Computed values

Ba3C3IrN3 [P6_3/m] | r²SCAN | r2SCAN-BTE orientationally averaged lattice thermal conductivity at 300 K in the isotopically pure limit: 1.94 W m-1 K-1 | r2SCAN BTE 4ph share of heat-carrying phonon scattering at T = 300 K: 23 %
Ba3C3CoN3 [P6_3/m] | r²SCAN | r2SCAN-BTE orientationally averaged lattice thermal conductivity at 300 K in the isotopically pure limit: 2.82 W m-1 K-1 | r2SCAN BTE 4ph share of heat-carrying phonon scattering at T = 300 K: 15 %